Calculated properties

Within hybrid DFT (HSE06), orthorhombic MoPt3 [Pmmm] is found to have a volume of the unit cell of 59.95 Å³ and a number of atoms in the cell of 4.

Within PET-OMAD-S (machine-learned potential), trigonal Cd4HgZnSe6 [P3m1] is found to have a volume of the unit cell (12 atoms) of 327.4 Å³.

Within DFT (PBEsol), rhombohedral Rb2SrSe2O8 [R-3m] is found to have a cell volume V (hexagonal axes) of 628.9 Å³ and a number of atoms in the cell of 39.

Within DFT (r2SCAN), monoclinic sodium orthoantimonate [P2/c] is found to have a unit-cell volume of 193.9 Å³, a number of atoms in the cell of 16 and a volume per atom of 12.12 Å³.

Fe6AlGe [P4/mmm] was studied in hybrid DFT (HSE06), where its unit-cell volume equals 102.7 Å³ and its number of formula units Z equals 1.

Within DFT (r2SCAN), triclinic LuY35Mo6O72 [P1] is found to have a unit-cell volume (114 atoms) of 1533 Å³.

orthorhombic HfZr2NbS8 [Pmm2] was studied in SevenNet-l3i5 (machine-learned potential), where its unit cell volume equals 249.6 Å³ and its number of formula units Z equals 1.

GaAs [P63/mmc] was studied in MACE-MPA-0 (machine-learned potential), where its unit-cell volume equals 78.01 Å³, its number of atoms in the cell equals 4 and its volume per atom equals 19.50 Å³.